DFT results

Cr2PdPt9 (P4/mmm) was studied in DFT (r2SCAN), where its largest spin magnetic moment in an atom-centered sphere equals 3.13 μ_B. non-crystalline Ga$_{0.43}$Sn$_{0.4}$Zn$_{0.17}$O$_{1.61}$ was studied in r²SCAN+rVV10 (remark: a learned potential made the glass; this method failed its lab check; its conductivities tend to be low), where its AF thermal conductivity at 300 K equals 0.822 W m⁻¹ K⁻¹ and its thermal diffusivity (300 K) equals 0.321 mm²/s. Within DFT (r2SCAN), SrRh2SnSb (P4/nmm) is found to have a n(Rh 4d) per atom summed over filled states of 8.6, a rhodium 4d band centre (filled states only, Fermi level at zero) of -2.46 eV, a n(Sn 5s) per atom summed over filled states of 1.4, a tin 5s band centre (filled states only, Fermi level at zero) of -7.77 eV, a n(Sn 5p) per atom summed over filled states of 2.8 and a tin 5p band centre (filled states only, Fermi level at zero) of -3.10 eV. MgCdSnS3 (P3m1) (+1% biaxial strain in the (11-20) plane, other dimensions held) was studied in PET-OMat-S (machine-learned potential), where its lowest q = 0 optical phonon frequency ν$_{opt}$ (minus sign if imaginary) equals 53.09 cm^-1. Within AFQMC on the volume (with the RPA's size correction), Be1 Mo1 N2 (R3m) is found to have a V$_0$ (AFQMC) of 8.84 Å^3/atom, a relative AFQMC correction to the equilibrium volume of 0.6 % and a B$_{AFQMC}$ of 276 GPa. Within DFT (r2SCAN), inverse Heusler TiFe$_2$Co is found to have a dip position in the reflection spectrum of 410 nm and a dip reflectivity R$_{dip}$ of 51 %. Ag1 Pt6 Zn1 (P4/mmm) was studied in DFT (r2SCAN), where its EFG asymmetry parameter η at the Ag site equals 0.00, its zinc electric field gradient (V$_{zz}$) equals -0.76 ×10²¹ V/m², its EFG asymmetry parameter η at the Zn site equals 0.00, its modulus of the zinc nuclear quadrupole coupling e²Qq/h equals 2.24 MHz and its highest pure quadrupole resonance frequency of zinc equals 0.672 MHz. A neutral Ge vacancy in Ca15Ge9O32 (P1) (Ge-rich) was studied in DFT (r2SCAN), where its E$_{form}$ equals 1.79 eV. Within r²SCAN+rVV10 with HSE06 band edges, the oxygen vacancy (VO) in Cl1 O1 Sc1 (Pmmn) is found to have an unpaired electron number in the q = +2 state of 0.00, an unpaired electron number in the q = +1 state of 1, an unpaired electron number in the q = 0 state of 0.00, an unpaired electron number in the q = -1 state of 1 and an unpaired electron number in the q = -2 state of 2. Within r²SCAN with HSE06 band edges, N on O's site in K2ZrSi3O9 (P63/m) (site 6h at 0.48 0.39 0.25) (remark: further charges may be stable) is found to have a zero-phonon line for electron capture in charge state 0 of 3.93 eV, a Franck–Condon shift for electron capture at charge 0 of 1.39 eV, a mean phonon energy E$_{ph}$ for capture of an electron by the 0 charge state of 89 meV, a HR factor S, lower limit (e⁻ capture, charge state 0) of 15.7, a classical activation energy for non-radiative electron capture by a centre of charge 0 of 1.15 eV and an E$_{em}$ (radiative e⁻ capture, initial charge 0) of 2.53 eV. Conduction-band electrons in Ge1 In7 O8 Rh1 (F$\bar{4}$3m) was studied in r²SCAN+SOC, where its maximum PF/τ at 300 K equals 1.7 ×10¹⁰ W/(m K² s), its maximum PF/τ at 600 K equals 4.5 ×10¹⁰ W/(m K² s) and its maximum PF/τ at 900 K equals 8.1 ×10¹⁰ W/(m K² s). Within r²SCAN+rVV10, a film of CdS(100) [F$\bar{4}$3m] on InAs(100) [F$\bar{4}$3m], coincidence cell 4 is found to have a minimum distance across the interface of 2.59 Å.